Task: estimate the r2SCAN result for Rh2(TeO3)3 (space group P63/m).
Answer: unit cell volume (28 atoms) 432.6 Å³

Task: estimate the PBEsol result for ZrNi4Pd (space group F-43m).
Answer: unit cell volume (Z = 4) 300.6 Å³ and volume per atom 12.52 Å³

Q: What does PBEsol give for cubic NO3Y4 (space group Pm-3m)?
A: The unit cell volume is 109.0 Å³, the number of atoms in the cell is 8 and the volume per atom is 13.63 Å³.

Task: estimate the r²SCAN+U+rVV10 result for triclinic Br8K2TlW (space group P-1).
Answer: conventional cell volume (Z = 1) 392.3 Å³ and volume per atom 32.69 Å³

Q: What does r²SCAN+D3 give for Y3Sc2Al3O12 (space group Ia-3d)?
A: The volume of the unit cell (160 atoms) is 1859 Å³.

Task: estimate the r2SCAN result for hexagonal CCaN2Nb2 (space group P6_3/mmc).
Answer: cell volume 142.0 Å³, number of atoms in the cell 12 and volume per atom 11.83 Å³

Task: estimate the r2SCAN result for TiMo3 (space group Immm).
Answer: cell volume V (Z = 2) 124.9 Å³ and volume per atom 15.62 Å³

Q: What does r²SCAN0 give for monoclinic Ga4S7Sn (space group Pc)?
A: The volume of the conventional unit cell is 558.5 Å³ and the number of formula units Z is 2.

Q: What does r²SCAN+rVV10 give for tetragonal Hf5NiRu4 (space group P4/mmm)?
A: The unit cell volume (10 atoms) is 164.9 Å³.

Task: estimate the MACE-MPA-0 (machine-learned potential) result for trigonal Bi2Zn3 (space group P-3m1).
Answer: volume of the conventional unit cell 123.9 Å³ and number of atoms in the cell 5

Q: What does r2SCAN give for Pd2Al (space group C2/m)?
A: The unit cell volume is 175.9 Å³, the number of atoms in the cell is 12 and the volume per atom is 14.66 Å³.

Task: estimate the PET-OMAD-S (machine-learned potential) result for rhombohedral AgAlCu (space group R3m).
Answer: unit cell volume (hexagonal axes, Z = 3) 130.4 Å³

Q: What does rigid-ion Morse (force field) give for rutile SnO2 (space group P42/mnm)?
A: The unit cell volume is 71.80 Å³ and the number of formula units Z is 2.

Task: estimate the r²SCAN+U result for Lu5Cr3O12 (space group Pmc21).
Answer: unit cell volume (80 atoms) 901.6 Å³

Q: What does PBEsol give for trigonal O7PVZr (space group P-3)?
A: The volume of the conventional unit cell (20 atoms) is 351.2 Å³.

Q: What does EAM (force field) give for orthorhombic Al8MoPt4TaTi2 (space group Fmm2)?
A: The volume of the conventional unit cell is 1038 Å³, the number of formula units Z is 4 and the volume per atom is 16.22 Å³.

Task: estimate the r²SCAN+rVV10 result for orthorhombic BiNbO6Pb2 (space group Amm2).
Answer: unit-cell volume 330.4 Å³ and number of formula units Z 2

Task: estimate the PBEsol result for tetragonal Ag3In2Sc (space group P4/mmm).
Answer: cell volume V 117.8 Å³ and number of atoms in the cell 6

Task: estimate the optPBE-vdW result for TiIrCoPt (space group F-43m).
Answer: cell volume (16 atoms) 233.9 Å³ and volume per atom 14.62 Å³

Task: estimate the PBE result for AgCu2Al (space group Cmmm).
Answer: unit cell volume 113.6 Å³ and number of formula units Z 2

Q: What does PBEsol give for MnP-type palladium monosilicide (space group Pnma)?
A: The conventional cell volume is 116.2 Å³, the number of formula units Z is 4 and the volume per atom is 14.53 Å³.

Q: What does r²SCAN+rVV10 give for C14H12F2MnO6 (space group P21/c)?
A: The unit cell volume (70 atoms) is 669.9 Å³.

Task: estimate the HSE06 result for Ti3WRu3Co (space group P4mm).
Answer: cell volume (Z = 1) 113.1 Å³

Q: What does PET-OMat-S (machine-learned potential) give for tetragonal Cr8Mo (space group I4/mmm)?
A: The volume of the conventional unit cell (18 atoms) is 217.7 Å³.